ordered Al2Sn0.5Ge0.5Te (I-4), uniaxial strain ε = -2.4% along [110]; r²SCAN; computed band gap: 1.11 eV
lutetium polonide (Fm-3m); r2SCAN+rVV10; intensity reflection coefficient at 450 nm: 17 %; intensity reflection coefficient at 550 nm: 45 %; intensity reflection coefficient at 633 nm: 52 %; intensity reflection coefficient at 650 nm: 52 %
La2Ni8Sb (Amm2); r²SCAN; V_zz(La): 2.49 ×10²¹ V/m²; EFG asymmetry (La): 0.90; magnitude of the La quadrupole coupling constant: 12.4 MHz; highest nuclear quadrupole resonance frequency of lanthanum: 2.43 MHz; V_zz(Sb): 1.17 ×10²¹ V/m²; EFG asymmetry (Sb): 0.41
CaAl2O(BO3)2 (R-3c); r²SCAN; bulk modulus: 110 GPa
Ti3SnO7 (P21/m), hole transport; r2SCAN+SOC; Seebeck coefficient S at T = 900 K and doping concentration 1e+18 cm⁻³: 779 μV K⁻¹; Seebeck coefficient S at T = 900 K and doping concentration 1e+19 cm⁻³: 583 μV K⁻¹; Seebeck coefficient S at T = 900 K and doping concentration 1e+20 cm⁻³: 385 μV K⁻¹; Seebeck coefficient S at T = 900 K and doping concentration 1e+21 cm⁻³: 186 μV K⁻¹
PuIr3B2 (P6/mmm); r²SCAN; 2p-projected electron count per B site in the occupied bands: 2.5; centre of gravity of the occupied B 2p states with respect to the Fermi energy: -5.56 eV
ScAg8In2 (C2/m); r²SCAN; Sc 3d projected DOS at the Fermi level (states/eV per Sc atom): 0.97; Ag 4d projected DOS at the Fermi level (states/eV per Ag atom): 0.047; In 5s projected DOS at the Fermi level (states/eV per In atom): 0.10; In 5p projected DOS at the Fermi level (states/eV per In atom): 0.49
Co6Sn4B (P63/mmc); r²SCAN; net spin moment: 0.00 μ_B/atom
Tb5SiSe5 (C2/m), neutral V_Se defect, selenium-rich environment; r2SCAN+rVV10; defect formation energy: 4.92 eV
hexagonal La(0001)/cubic BAs(111)B interface, coincidence cell 2; r2SCAN+rVV10 with HSE06 band edges (remark: this method failed a lab check: a barrier's change between two metals on one substrate); E_c − E_F at the interface: 0.597 eV; E_F − E_v at the interface: 1.16 eV
CaBiInCl6 (P-31c); r2SCAN+rVV10; heat of formation: -1.68 eV per atom
SrBiO3 (R-3c); r²SCAN; worst-axis resistivity scaling figure of merit ρ_0 × λ: 29.1 ×10⁻¹⁶ Ω m²
MgIn2Se4 (I-42m), (101) surface, 20.7 Å film; r2SCAN+SOC; surface ionization energy: 6.16 eV
Cr on top of InAlP2(001); r2SCAN with HSE06 band edges (remark: this method failed a lab check: a barrier's change between two contacts on one III–V crystal; this method failed a lab check: a barrier's change between two nitrides or other such compounds on Si or Ge); E_c − E_F at the interface: 0.96 eV; E_F − E_v at the interface: 1.27 eV
Ca2Bi2O5 (P-1); r2SCAN+SOC; valence-band spin splitting Δ_v: 0.00 meV; VB spin-splitting coefficient α: 0.00 eV Å; CB spin splitting: 0.00 meV; conduction-band spin-splitting coefficient α: 0.00 eV Å
I41/amd TaBO4(100) on F-43m AlAs(110); r2SCAN+rVV10; work of separation (WoS): 1.83 J m⁻²; shortest interatomic distance across the interface: 1.79 Å; interfacial dipole shift: -0.119 eV